Simulation summary

Q: What does r²SCAN+rVV10 give for PdAgSb4 (space group #123)?
A: The near-Fermi-level density of states (DOS, window half-width ≈ 0.2 eV) is 0.404 states/eV per atom.

Task: estimate the LAK result for NiSiGe (space group F-43m).
Answer: near-Fermi-level density of states (DOS, window half-width ≈ 0.2 eV) 0.305 states/eV per atom and ⟨v_F⟩ 7.708 10⁵ m/s

Q: What does MS-B86bl give for BaSrPd2Zn2 (space group P-3m1) (remark: doubtful)?
A: The near-Fermi-level density of states (DOS, window half-width ≈ 0.2 eV) is 0.475 states/eV per atom.

Q: What does BLYP give for RuPtAgAl (space group F-43m)?
A: The near-Fermi-level density of states (DOS, window half-width ≈ 0.2 eV) is 0.980 states/eV per atom and the ⟨v_F⟩ is 3.280 10⁵ m/s.